Sc₂N (P3̄m1) by LAK → unit cell volume (Z = 1) 49.87 Å³, volume per atom 16.62 Å³
CoC₂PO₄NH₆ (P1̄) by r2SCAN+rVV10 → unit-cell volume 519.0 Å³, number of atoms in the cell 60, volume per atom 8.650 Å³
orthorhombic copper(II) telluride by r2SCAN+D3(BJ) → unit cell volume 89.69 Å³, number of atoms in the cell 4, volume per atom 22.42 Å³
ordered Zr₀.₅Ti₀.₅NiGe (R3m) by vdW-DF3-opt2 → unit-cell volume (hexagonal axes) 283.0 Å³, number of atoms in the cell 18
Ga₃PAsSb (P3m1) by DFT (PBEsol) → unit cell volume (6 atoms) 142.1 Å³
Mg₂Ni₃O₈ (C2/m) by r2SCAN+U → cell volume (Z = 2) 250.4 Å³
SrTiO₃ (STO) (P4mm) by DFT (PBEsol) → volume of the conventional unit cell (Z = 1) 58.86 Å³
Ag₄SF₂ (I4/mmm) by DFT-LDA → unit cell volume 246.8 Å³, number of atoms in the cell 14, volume per atom 17.63 Å³
BaSrGdNbO₆ (F4̄3m) by r2SCAN meta-GGA → cell volume V 607.2 Å³, number of atoms in the cell 40
Nb₃V₃Mo₆Si₄ (P1) by r2SCAN meta-GGA → unit cell volume (Z = 1) 233.4 Å³, volume per atom 14.59 Å³
NaCuS (P63/mmc) by r2SCAN meta-GGA → unit-cell volume (Z = 2) 106.1 Å³, volume per atom 17.68 Å³
ordered Al₀.₅Ga₀.₅N (P2₁/m) by rev-vdW-DF2 → cell volume (8 atoms) 114.3 Å³
ScInF6 (R-3) by r2SCAN meta-GGA → cell volume V (hexagonal axes, 24 atoms) 365.5 Å³
CsPb₂ScO₆ (P3̄1m) by r2SCAN+rVV10 → unit cell volume 202.3 Å³, number of formula units Z 1
NaSCN (sodium rhodanide) (Pnma) by r2SCAN+rVV10 → cell volume (16 atoms) 287.2 Å³
Mn₃CuAs₂ (P4mm) by PET-OMat-S (machine-learned potential) → unit cell volume (Z = 1) 83.57 Å³
V₂NAs (P6₃/mmc) by TPSS → unit-cell volume 93.31 Å³, number of formula units Z 2
HfMnPt6 (P4/mmm) by r2SCAN meta-GGA → volume of the conventional unit cell 124.3 Å³, number of atoms in the cell 8
palmierite-type barium orthophosphate by r2SCAN meta-GGA → volume of the unit cell (hexagonal axes) 574.5 Å³, number of formula units Z 3, volume per atom 14.73 Å³
ZrNi3GeSi3 (Pm) by r2SCAN meta-GGA → cell volume V 112.2 Å³, number of atoms in the cell 8
In4P3Bi (P-43m) by MS2 → conventional cell volume (Z = 1) 227.2 Å³, volume per atom 28.40 Å³
TmTa5B12 (Immm) by r2SCAN meta-GGA → unit cell volume (36 atoms) 337.7 Å³
TaVMo (Imma) by PET-OMAD-S (machine-learned potential) → unit-cell volume (Z = 4) 187.1 Å³
YPt₃B₂ (P6/mmm) by HSE12s → unit cell volume 83.41 Å³, number of atoms in the cell 6